{"compound": "strontium chromium chloride (Sr2CrCl6)", "space_group": "No. 5", "method": "r2SCAN+U", "volume of the unit cell (Z = 4) [Å³]": 1151, "volume per atom [Å³]": 31.97}
{"compound": "intermetallic Mg2Ag5Ga3", "space_group": "No. 15", "method": "r²SCAN", "volume of the unit cell [Å³]": 702.8, "number of atoms in the cell": 40}
{"compound": "BaSrZnMoO6", "space_group": "No. 216", "method": "LDA", "volume of the unit cell [Å³]": 497.8, "number of formula units Z": 4}
{"compound": "rock-salt MgS", "space_group": "Fm-3m", "method": "r²SCAN", "volume of the unit cell [Å³]": 141.3, "number of formula units Z": 4}
{"compound": "SrCuPF", "space_group": "No. 129", "method": "MS-PBEl", "volume of the unit cell [Å³]": 140.2, "number of formula units Z": 2}
{"compound": "sodium tungsten sulfide (Na4W5S20)", "space_group": "No. 1", "method": "r2SCAN+rVV10", "volume of the unit cell (29 atoms) [Å³]": 640.0}
{"compound": "zirconium germanide (Zr5Ge3)", "space_group": "No. 193", "method": "LDA", "volume of the unit cell (16 atoms) [Å³]": 301.8, "volume per atom [Å³]": 18.86}
{"compound": "cesium nickel sulfide (Cs2Ni3S4)", "space_group": "No. 69", "method": "r²SCAN", "volume of the unit cell (36 atoms) [Å³]": 883.1, "volume per atom [Å³]": 24.53}
{"compound": "La8Co2Si5", "space_group": "P1", "method": "r²SCAN", "volume of the unit cell [Å³]": 404.1, "number of formula units Z": 1}
{"compound": "gadolinium gallium garnet (GGG)", "method": "r²SCAN", "volume of the unit cell [Å³]": 1896, "number of atoms in the cell": 160}
{"compound": "barium lead aluminum sulfide (BaPbAl4S8)", "space_group": "No. 89", "method": "PET-MAD-S 1.6 (machine-learned potential)", "volume of the unit cell [Å³]": 343.9, "number of atoms in the cell": 14}
{"compound": "intermetallic TiNiAg", "space_group": "No. 107", "method": "PBEsol", "volume of the unit cell [Å³]": 85.19, "number of atoms in the cell": 6}
{"compound": "Cs2ClBr", "space_group": "No. 12", "method": "PET-OMat-S (machine-learned potential)", "volume of the unit cell [Å³]": 758.5, "number of formula units Z": 4}
{"compound": "indium gallium phosphide (InGaP2)", "space_group": "No. 156", "method": "PBE+D3(BJ)", "volume of the unit cell [Å³]": 92.22, "number of formula units Z": 1, "volume per atom [Å³]": 23.05}
{"compound": "corundum-type Ti2O3", "space_group": "R-3c", "method": "r²SCAN", "volume of the unit cell (hexagonal axes) [Å³]": 309.3, "number of atoms in the cell": 30}
{"compound": "intermetallic Sr6Pt2Au", "space_group": "No. 162", "method": "PET-MAD-S 1.6 (machine-learned potential)", "volume of the unit cell (9 atoms) [Å³]": 352.5, "volume per atom [Å³]": 39.17}
{"compound": "Li2RuO3", "space_group": "C2/m", "method": "PBEsol", "volume of the unit cell (Z = 4) [Å³]": 202.6}
{"compound": "intermetallic La3Rh2In2Ga", "space_group": "No. 38", "method": "HSEsol", "volume of the unit cell [Å³]": 386.6, "number of formula units Z": 2}
{"compound": "GeSi2", "space_group": "No. 156", "method": "PBE", "volume of the unit cell [Å³]": 129.3, "number of atoms in the cell": 6}
{"compound": "scandium gallium nitride (Sc5Ga2N7)", "space_group": "No. 166", "method": "PBE", "volume of the unit cell (hexagonal axes) [Å³]": 463.1, "number of atoms in the cell": 42}
{"compound": "platinum palladium silicide (PtPd3Si4)", "space_group": "No. 6", "method": "PET-OMat-S (machine-learned potential)", "volume of the unit cell [Å³]": 121.2, "number of atoms in the cell": 8, "volume per atom [Å³]": 15.15}
{"compound": "yttrium tungsten oxide (YWO4)", "space_group": "No. 65", "method": "r²SCAN", "volume of the unit cell (12 atoms) [Å³]": 155.7, "volume per atom [Å³]": 12.98}
{"compound": "Ru4Ge3Si", "space_group": "No. 146", "method": "PBEsol", "volume of the unit cell (hexagonal axes) [Å³]": 331.2, "number of formula units Z": 3}
{"compound": "Ti4GeN3", "space_group": "P63/mmc", "method": "r²SCAN", "volume of the unit cell [Å³]": 177.4, "number of atoms in the cell": 16, "volume per atom [Å³]": 11.09}